formula & symmetry & theory & result \\
\hline
Au₅CdSi & Cm, monoclinic & r2SCAN meta-GGA & volume of the unit cell (Z = 2) 252.6 Å³ \\
CdGaSbSe & R3m, rhombohedral & r2SCAN meta-GGA & volume of the unit cell (hexagonal axes, 12 atoms) 346.5 Å³ \\
Be₂InAsTe₂ & Cc, monoclinic & r²SCAN+rVV10 & volume of the unit cell 579.6 Å³; number of formula units Z 4 \\
4H-gallium(II) selenide & - & r²SCAN+D4 & volume of the unit cell 394.7 Å³; number of atoms in the cell 16 \\